First-principles data

We ran r2SCAN on LaMgIrGe₂ [No. 119] and found that its E_above_hull is 50 meV per atom, its cohesive energy per atom is 4.83 eV atom⁻¹, its Fermi-level density of states is 0.37 per eV per atom, its Sommerfeld parameter γ from the bare DOS at EF is 4.40 mJ/(mol K²), its crystal density is 8.45 g/cm3 and its formation energy per atom including spin-orbit coupling is -0.725 eV atom⁻¹. We ran r2SCAN on Ti₂RhAu [No. 139] and found that its E_above_hull is 69 meV per atom, its cohesive energy per atom is 5.14 eV atom⁻¹, its Fermi-level density of states is 0.73 per eV per atom, its Sommerfeld parameter γ from the bare DOS at EF is 6.88 mJ/(mol K²), its crystal density is 10.54 g/cm3 and its formation energy per atom including spin-orbit coupling is -0.603 eV atom⁻¹. When TiW2TaCo8 [P3m1] is calculated with PBEsol+DMFT, the electronic heat capacity coefficient is 77.34 mJ/(mol K²). We ran r2SCAN on HfSeH₂ [No. 160] and found that its entropy at 298.15 K is 69.40 J/(mol K). When Co₈Al [No. 139] is calculated with PBEsol+DMFT, the electronic heat capacity coefficient is 134.19 mJ/(mol K²). When MoCrRh₆ [No. 123] is calculated with r2SCAN, the E_above_hull is 14 meV per atom, the cohesive energy per atom is 5.41 eV atom⁻¹, the Fermi-level density of states is 0.84 per eV per atom, the Sommerfeld parameter γ from the bare DOS at EF is 15.76 mJ/(mol K²) and the crystal density is 11.49 g/cm3. We ran r2SCAN on Sc₂CrTeO₈ [No. 65] and found that its entropy of lattice vibrations at 50 K is 6 J/(mol K), its entropy of lattice vibrations at 100 K is 34 J/(mol K), its entropy of lattice vibrations at 200 K is 115 J/(mol K), its entropy of lattice vibrations at 298 K is 193 J/(mol K), its entropy of lattice vibrations at 600 K is 368 J/(mol K) and its entropy of lattice vibrations at 1000 K is 514 J/(mol K). We ran r2SCAN+rVV10 on Cs5Pb2S4 [C2/m] and found that its E_above_hull is 77 meV per atom, its cohesive energy per atom is 3.07 eV atom⁻¹, its Fermi-level density of states is 0.06 per eV per atom, its Sommerfeld parameter γ from the bare DOS at EF is 1.6 mJ/(mol K²), its crystal density is 4.72 g/cm3 and its formation energy per atom including spin-orbit coupling is -1.016 eV atom⁻¹. We ran PBEsol+DMFT on Ta2Cr3Fe [R-3m] and found that its electronic heat capacity coefficient is 31.212 mJ/(mol K²). We ran r2SCAN on Al₃B₃P₄As₂ [No. 156] and found that its lowest Γ-point phonon frequency excluding acoustic modes (imaginary reported as negative) is 62.86 1/cm, its linear CTE α_avg (300 K) is 3.190 ppm/°C, its Gruneisen gamma at room temperature is 0.526, its Cp (300 K) is 228.5 J/(mol K) and its entropy at 298.15 K is 231.2 J/(mol K). We ran PET-OMAD-S (machine-learned potential) on rhombohedral BaTiO₃ [No. 160] (at 15 GPa) and found that its entropy at 298.15 K is 98.45 J/(mol K). Measurements on BaTiO3 (P4mm) at ambient pressure find a standard entropy of 107.9 J/(mol K) (298 K). We ran r2SCAN on Gd11Y5O24 [C2] and found that its Cv(50 K) is 136 J/(mol K), its Cv(100 K) is 360 J/(mol K), its Cv(200 K) is 680 J/(mol K), its Cv(298 K) is 824 J/(mol K), its Cv(600 K) is 948 J/(mol K) and its Cv(1000 K) is 980 J/(mol K). When Mg₅Ta₃N₈ [No. 166] is calculated with r2SCAN, the E_above_hull is 36 meV per atom, the cohesive energy per atom is 5.72 eV atom⁻¹, the Fermi-level density of states is 0.16 per eV per atom, the Sommerfeld parameter γ from the bare DOS at EF is 5.9 mJ/(mol K²), the crystal density is 7.78 g/cm3 and the formation energy per atom including spin-orbit coupling is -1.294 eV atom⁻¹. We ran a learned potential, harmonic, on a structure that the potential relaxed and DFT didn't on Ba₃Zn₂Ga₄ [No. 65] and found that its first phononic band gap edge ratio from a machine-learned interatomic potential (upper/lower, 1 when there is no gap) is 1, its zero-point energy from a machine-learned potential is 18.2 meV per atom and its vibrational entropy at 298 K from a machine-learning potential is 415.8 J/(mol K). When Zr₂NbGe₆ [No. 21] is calculated with r2SCAN, the E_above_hull is 82 meV per atom, the cohesive energy per atom is 5.02 eV atom⁻¹, the Fermi-level density of states is 0.29 per eV per atom, the Sommerfeld parameter γ from the bare DOS at EF is 6.12 mJ/(mol K²) and the crystal density is 7.54 g/cm3. We ran r2SCAN on Hf2S [P63/mmc] and found that its mean atomic volume Vat (T = 300 K) is 19.51 A^3/atom, its density at room temperature is 11.04 g/cm3, its B_static is 138 GPa, its incompressibility at 0 K is 137 GPa, its incompressibility at room temperature is 135 GPa and its constant-pressure heat capacity at room temperature is 71.1 J/(mol K). As measured, Hf2S (P63/mmc) has a density of 11 g/cm³ (x-ray). We ran PBEsol+DMFT on Ti₄CoCu [No. 123] ((110)-plane biaxial strain: +1%) and found that its electronic heat capacity coefficient is 13.746 mJ/(mol K²). We ran r2SCAN on Sr₂Rh₄AuSb₃ [No. 115] and found that its E_above_hull is 31 meV per atom, its cohesive energy per atom is 4.33 eV atom⁻¹, its Fermi-level density of states is 0.66 per eV per atom, its Sommerfeld parameter γ from the bare DOS at EF is 15.5 mJ/(mol K²), its crystal density is 8.80 g/cm3 and its formation energy per atom including spin-orbit coupling is -0.684 eV atom⁻¹. When MgTe [Fm-3m] is calculated with r2SCAN, the linear CTE α_avg (300 K) is 19.48 ppm/°C, the Gruneisen gamma at room temperature is 1.948, the Cp (300 K) is 49.68 J/(mol K) and the entropy at 298.15 K is 78.90 J/(mol K). When MgTe (hexagonal, P63mc) is measured, the standard entropy is 74.5 J/(mol K) (298 K). We ran PBEsol+DMFT on MgTi₂Pt₂(100) surface [No. 127] (3.8 Å slab) and found that its electronic heat capacity coefficient is 24.065 mJ/(mol K²). We ran PBEsol+DMFT on CaLaPt₂Ni₆B₂ [No. 191] and found that its electronic heat capacity coefficient is 10.24 mJ/(mol K²). We ran r2SCAN on BaPtAg₂ [No. 160] and found that its E_above_hull is 102 meV per atom, its cohesive energy per atom is 3.72 eV atom⁻¹, its Fermi-level density of states is 0.40 per eV per atom, its Sommerfeld parameter γ from the bare DOS at EF is 3.72 mJ/(mol K²), its crystal density is 8.78 g/cm3 and its formation energy per atom including spin-orbit coupling is -0.333 eV atom⁻¹. When Ti₂CoNiPt₂Al₂ [No. 115] is calculated with r2SCAN, the E_above_hull is 0.0 meV per atom, the cohesive energy per atom is 5.52 eV atom⁻¹, the Fermi-level density of states is 0.45 per eV per atom, the Sommerfeld parameter γ from the bare DOS at EF is 8.40 mJ/(mol K²), the crystal density is 9.80 g/cm3 and the formation energy per atom including spin-orbit coupling is -0.855 eV atom⁻¹. When L12 Zr₃Al is calculated with r2SCAN, the Cv(50 K) is 25.2 J/(mol K), the Cv(100 K) is 62.4 J/(mol K), the Cv(200 K) is 87.2 J/(mol K), the Cv(298 K) is 94.0 J/(mol K), the Cv(600 K) is 98.4 J/(mol K) and the Cv(1000 K) is 99.2 J/(mol K). When DyPdAs [No. 62] is calculated with r2SCAN, the E_above_hull is 0.0 meV per atom, the Fermi-level density of states is 0.015 per eV per atom, the Sommerfeld parameter γ from the bare DOS at EF is 0.12 mJ/(mol K²) and the crystal density is 9.97 g/cm3. We ran r2SCAN, harmonic, at constant volume on Sc₅Zr₄N₁₀ [No. 12] and found that its r2SCAN harmonic phonon heat capacity at 298 K is 361 J/(mol K). When YPd₂Sn [No. 194] is calculated with r2SCAN, the E_above_hull is 0.0 meV per atom, the cohesive energy per atom is 4.81 eV atom⁻¹, the Fermi-level density of states is 0.45 per eV per atom, the Sommerfeld parameter γ from the bare DOS at EF is 4.28 mJ/(mol K²), the crystal density is 8.67 g/cm3 and the formation energy per atom including spin-orbit coupling is -0.910 eV atom⁻¹. When Be₅Ti [No. 191] is calculated with PET-OMAD-S (machine-learned potential), the entropy at 298.15 K is 74.52 J/(mol K). When MgNi₂Ga [No. 123] is calculated with r2SCAN, the E_above_hull is 61 meV per atom, the cohesive energy per atom is 3.75 eV atom⁻¹, the Fermi-level density of states is 0.53 per eV per atom, the Sommerfeld parameter γ from the bare DOS at EF is 5.00 mJ/(mol K²) and the crystal density is 6.84 g/cm3. We ran r2SCAN on V2Co5GaB2 [P4/mbm] and found that its E_above_hull is 99 meV per atom, its cohesive energy per atom is 5.13 eV atom⁻¹, its Fermi-level density of states is 0.88 per eV per atom, its Sommerfeld parameter γ from the bare DOS at EF is 20.8 mJ/(mol K²) and its crystal density is 8.03 g/cm3. When Cu2AgNi3O6 [C2/m] is calculated with PBEsol+DMFT, the electronic heat capacity coefficient is 77.03 mJ/(mol K²). We ran r2SCAN+rVV10 on amorphous As–Sb–Se (21 at.% As, 46 at.% Sb and 33 at.% Se) (remark: a learned potential made the glass) and found that its S_vib(300 K) is 5.35 k_B per atom and its ZPVE is 22.0 meV per atom.